First-principles data

cubic MgIn<sub>3</sub>O (No. 221); MACE-MPA-0 (machine-learned potential); polycrystalline P-wave velocity: 2.425 km s⁻¹; transverse sound velocity v<sub>t</sub> of the polycrystalline aggregate: 1.304 km s⁻¹; Debye temperature from elastic wave velocities: 158.8 K
cubic Ca<sub>2</sub>ZnSn (No. 225); DFT (r2SCAN); polycrystalline P-wave velocity: 4.363 km s⁻¹; transverse sound velocity v<sub>t</sub> of the polycrystalline aggregate: 2.681 km s⁻¹; Debye temperature from elastic wave velocities: 295.1 K
rhombohedral CrFeF<sub>6</sub> (No. 148); DFT (PBEsol) (remark: not the ground state); polycrystalline P-wave velocity: 4.394 km s⁻¹; transverse sound velocity v<sub>t</sub> of the polycrystalline aggregate: 3.105 km s⁻¹; Debye temperature from elastic wave velocities: 429.9 K
monoclinic ordered Au<sub>2</sub>Sn<sub>0.5</sub>Si<sub>0.5</sub>Bi<sub>2</sub> (No. 6); DFT (PBEsol); polycrystalline P-wave velocity: 2.626 km s⁻¹; transverse sound velocity v<sub>t</sub> of the polycrystalline aggregate: 1.005 km s⁻¹; Debye temperature from elastic wave velocities: 115.9 K
Zn2Pb2BiAsSb2 (P1); DFT (PBEsol); polycrystalline P-wave velocity: 3.043 km s⁻¹; transverse sound velocity v<sub>t</sub> of the polycrystalline aggregate: 1.554 km s⁻¹; Debye temperature from elastic wave velocities: 164.3 K
orthorhombic ordered Ga<sub>0.25</sub>Al<sub>0.75</sub>As<sub>0.25</sub>P<sub>0.5</sub>Sb<sub>0.25</sub> (No. 38); GFN1-xTB (tight binding); polycrystalline P-wave velocity: 5.330 km s⁻¹; transverse sound velocity v<sub>t</sub> of the polycrystalline aggregate: 2.734 km s⁻¹; Debye temperature from elastic wave velocities: 322.2 K